DFT results

formula  symmetry  method  result
Na2ZnHfO4  C2/m  SevenNet-l3i5+D3(BJ) (machine-learned potential)  conventional cell volume (Z = 2) 184.9 Å³
YP2  P6/mmm  DFT (PBEsol)  conventional cell volume 54.19 Å³; number of formula units Z 1
ZrCl2  Pnma  HSEsol  conventional cell volume (24 atoms) 575.5 Å³
YbPtZn  Pnma  r2SCAN meta-GGA  conventional cell volume (Z = 4) 229.2 Å³; volume per atom 19.10 Å³
Sc2TaS5  P2/c  r²SCAN+rVV10  conventional cell volume 1320 Å³; number of atoms in the cell 64; volume per atom 20.62 Å³
Ni9Ge2As  P4/mmm  r2SCAN meta-GGA  conventional cell volume 132.8 Å³; number of atoms in the cell 12
HfW3O8  C222  r2SCAN meta-GGA  conventional cell volume (Z = 2) 273.5 Å³; volume per atom 11.40 Å³
K2Li4BiSb  Pmm2  DFT (PBEsol)  conventional cell volume (Z = 1) 220.6 Å³; volume per atom 27.57 Å³
PtCu2Al3  P-3m1  DFT-LDA  conventional cell volume 78.36 Å³; number of formula units Z 1
MoWAl4  Cmmm  optB86b-vdW  conventional cell volume 183.7 Å³; number of formula units Z 2
KEuGeS4  P21  r2SCAN meta-GGA  conventional cell volume (14 atoms) 369.9 Å³
Mg3FeB8  Cmmm  PET-OMat-S (machine-learned potential)  conventional cell volume 214.2 Å³; number of atoms in the cell 24